Calculated properties

- Ta2Se in P4/nmm: r2SCAN+rVV10 single-axis rms displacement u_rms (Ta, 298 K) 0.065 Å, single-axis rms displacement u_rms (Se, 298 K) 0.076 Å
- Ba2MgP2 in Ibam, orthorhombic: r2SCAN+rVV10 single-axis rms displacement u_rms (Ba, 298 K) 0.118 Å, single-axis rms displacement u_rms (Mg, 298 K) 0.108 Å, single-axis rms displacement u_rms (P, 298 K) 0.111 Å
- guyanaite (CrO(OH)) in Pmn21, orthorhombic: r2SCAN+U single-axis rms displacement u_rms (Cr, 298 K) 0.053 Å, single-axis rms displacement u_rms (O, 298 K) 0.064 Å, single-axis rms displacement u_rms (H, 298 K) 0.120 Å
- 1T-Ta2CS2: r2SCAN+rVV10 single-axis rms displacement u_rms (Ta, 298 K) 0.065 Å, single-axis rms displacement u_rms (C, 298 K) 0.070 Å, single-axis rms displacement u_rms (S, 298 K) 0.071 Å
- Sr3ScIrO6 in R-3c, rhombohedral: DFT (r2SCAN) single-axis rms displacement u_rms (Sr, 298 K) 0.074 Å, single-axis rms displacement u_rms (Sc, 298 K) 0.064 Å, single-axis rms displacement u_rms (Ir, 298 K) 0.054 Å, single-axis rms displacement u_rms (O, 298 K) 0.080 Å
- LiAlH4 in I41/a, tetragonal: r2SCAN+rVV10 single-axis rms displacement u_rms (Li, 298 K) 0.186 Å, single-axis rms displacement u_rms (Al, 298 K) 0.124 Å, single-axis rms displacement u_rms (H, 298 K) 0.173 Å
- filled skutterudite ThRu4P12: DFT (r2SCAN) single-axis rms displacement u_rms (Th, 298 K) 0.086 Å, single-axis rms displacement u_rms (Ru, 298 K) 0.047 Å, single-axis rms displacement u_rms (P, 298 K) 0.059 Å
- CsAg4Cl7 in Immm, orthorhombic: r2SCAN+rVV10 single-axis rms displacement u_rms (Cs, 298 K) 0.177 Å, single-axis rms displacement u_rms (Ag, 298 K) 0.144 Å, single-axis rms displacement u_rms (Cl, 298 K) 0.162 Å
- BaCO3 in R3m, rhombohedral: DFT (r2SCAN) single-axis rms displacement u_rms (Ba, 298 K) 0.097 Å, single-axis rms displacement u_rms (C, 298 K) 0.098 Å, single-axis rms displacement u_rms (O, 298 K) 0.122 Å
- GeSiO4 in I-4, tetragonal: DFT (r2SCAN) single-axis rms displacement u_rms (Ge, 298 K) 0.088 Å, single-axis rms displacement u_rms (Si, 298 K) 0.088 Å, single-axis rms displacement u_rms (O, 298 K) 0.115 Å
- PbGaO(BO3) in Pnma, orthorhombic: DFT (r2SCAN) single-axis rms displacement u_rms (Pb, 298 K) 0.088 Å, single-axis rms displacement u_rms (Ga, 298 K) 0.077 Å, single-axis rms displacement u_rms (B, 298 K) 0.078 Å, single-axis rms displacement u_rms (O, 298 K) 0.088 Å
- U2(C2O4)F6·2H2O in C2/c, monoclinic: r2SCAN+U single-axis rms displacement u_rms (U, 298 K) 0.075 Å, single-axis rms displacement u_rms (H, 298 K) 0.181 Å, single-axis rms displacement u_rms (C, 298 K) 0.097 Å, single-axis rms displacement u_rms (O, 298 K) 0.118 Å, single-axis rms displacement u_rms (F, 298 K) 0.111 Å
- MgZnNI in Pnma, orthorhombic: DFT (r2SCAN) single-axis rms displacement u_rms (Mg, 298 K) 0.119 Å, single-axis rms displacement u_rms (Zn, 298 K) 0.112 Å, single-axis rms displacement u_rms (N, 298 K) 0.091 Å, single-axis rms displacement u_rms (I, 298 K) 0.116 Å
- MgGaAlTe4 in I-4, tetragonal: r2SCAN+rVV10 single-axis rms displacement u_rms (Mg, 298 K) 0.132 Å, single-axis rms displacement u_rms (Ga, 298 K) 0.116 Å, single-axis rms displacement u_rms (Al, 298 K) 0.120 Å, single-axis rms displacement u_rms (Te, 298 K) 0.118 Å
- RbAu3Se2 in P-3m1: r2SCAN+rVV10 single-axis rms displacement u_rms (Rb, 298 K) 0.197 Å, single-axis rms displacement u_rms (Au, 298 K) 0.169 Å, single-axis rms displacement u_rms (Se, 298 K) 0.160 Å
- LaCr3(BO3)4 in R32, rhombohedral: r2SCAN+U single-axis rms displacement u_rms (La, 298 K) 0.079 Å, single-axis rms displacement u_rms (Cr, 298 K) 0.058 Å, single-axis rms displacement u_rms (B, 298 K) 0.068 Å, single-axis rms displacement u_rms (O, 298 K) 0.081 Å
- Hf3Ni4Bi2Sb2 in I-42m, tetragonal: DFT (r2SCAN) single-axis rms displacement u_rms (Hf, 298 K) 0.064 Å, single-axis rms displacement u_rms (Ni, 298 K) 0.071 Å, single-axis rms displacement u_rms (Bi, 298 K) 0.073 Å, single-axis rms displacement u_rms (Sb, 298 K) 0.067 Å
- NiSn(BO3)2 in R-3, rhombohedral: r2SCAN+U single-axis rms displacement u_rms (Ni, 298 K) 0.063 Å, single-axis rms displacement u_rms (Sn, 298 K) 0.055 Å, single-axis rms displacement u_rms (B, 298 K) 0.065 Å, single-axis rms displacement u_rms (O, 298 K) 0.071 Å
- Ca2Pd3O8 in R-3m, rhombohedral: DFT (r2SCAN) single-axis rms displacement u_rms (Ca, 298 K) 0.078 Å, single-axis rms displacement u_rms (Pd, 298 K) 0.062 Å, single-axis rms displacement u_rms (O, 298 K) 0.079 Å
- CsNdS2 in P63/mmc, hexagonal: r2SCAN+rVV10 single-axis rms displacement u_rms (Cs, 298 K) 0.126 Å, single-axis rms displacement u_rms (Nd, 298 K) 0.090 Å, single-axis rms displacement u_rms (S, 298 K) 0.098 Å
- Tb3CuSnS7 in P63, hexagonal: DFT (r2SCAN) single-axis rms displacement u_rms (Tb, 298 K) 0.098 Å, single-axis rms displacement u_rms (Cu, 298 K) 0.125 Å, single-axis rms displacement u_rms (Sn, 298 K) 0.092 Å, single-axis rms displacement u_rms (S, 298 K) 0.096 Å
- Ba5LaO6 in C2/m: DFT (r2SCAN) single-axis rms displacement u_rms (Ba, 298 K) 0.091 Å, single-axis rms displacement u_rms (La, 298 K) 0.078 Å, single-axis rms displacement u_rms (O, 298 K) 0.106 Å
- Li2TeO4 in P4122: DFT (r2SCAN) single-axis rms displacement u_rms (Li, 298 K) 0.116 Å, single-axis rms displacement u_rms (Te, 298 K) 0.065 Å, single-axis rms displacement u_rms (O, 298 K) 0.085 Å
- SnGeTe3 in P-31m, trigonal: r2SCAN+rVV10 single-axis rms displacement u_rms (Sn, 298 K) 0.140 Å, single-axis rms displacement u_rms (Ge, 298 K) 0.122 Å, single-axis rms displacement u_rms (Te, 298 K) 0.133 Å
- Ca3Mn(SO4)2(OH)6·3H2O in P63/mmc, hexagonal: r2SCAN+U single-axis rms displacement u_rms (Ca, 298 K) 0.092 Å, single-axis rms displacement u_rms (Mn, 298 K) 0.074 Å, single-axis rms displacement u_rms (H, 298 K) 0.171 Å, single-axis rms displacement u_rms (S, 298 K) 0.084 Å, single-axis rms displacement u_rms (O, 298 K) 0.115 Å
- YPSe2S2 in P-1, triclinic: r2SCAN+rVV10 single-axis rms displacement u_rms (Y, 298 K) 0.125 Å, single-axis rms displacement u_rms (P, 298 K) 0.115 Å, single-axis rms displacement u_rms (Se, 298 K) 0.128 Å, single-axis rms displacement u_rms (S, 298 K) 0.131 Å
- CdIn4I6 in P4/mnc: r2SCAN+rVV10 single-axis rms displacement u_rms (Cd, 298 K) 0.160 Å, single-axis rms displacement u_rms (In, 298 K) 0.223 Å, single-axis rms displacement u_rms (I, 298 K) 0.147 Å
- GeSb4Te6S in P-3m1, trigonal: r2SCAN+rVV10 single-axis rms displacement u_rms (Ge, 298 K) 0.132 Å, single-axis rms displacement u_rms (Sb, 298 K) 0.127 Å, single-axis rms displacement u_rms (Te, 298 K) 0.106 Å, single-axis rms displacement u_rms (S, 298 K) 0.141 Å
- La3ZnAlS7 in P63, hexagonal: DFT (r2SCAN) single-axis rms displacement u_rms (La, 298 K) 0.092 Å, single-axis rms displacement u_rms (Zn, 298 K) 0.116 Å, single-axis rms displacement u_rms (Al, 298 K) 0.091 Å, single-axis rms displacement u_rms (S, 298 K) 0.097 Å
- anti-post-perovskite V3PN: DFT (r2SCAN) single-axis rms displacement u_rms (V, 298 K) 0.066 Å, single-axis rms displacement u_rms (P, 298 K) 0.063 Å, single-axis rms displacement u_rms (N, 298 K) 0.064 Å
- BiO2 in C2/c, monoclinic: DFT (r2SCAN) single-axis rms displacement u_rms (Bi, 298 K) 0.076 Å, single-axis rms displacement u_rms (O, 298 K) 0.096 Å
- Ni2PdO4 in Cmmm, orthorhombic: r2SCAN+U single-axis rms displacement u_rms (Ni, 298 K) 0.068 Å, single-axis rms displacement u_rms (Pd, 298 K) 0.053 Å, single-axis rms displacement u_rms (O, 298 K) 0.071 Å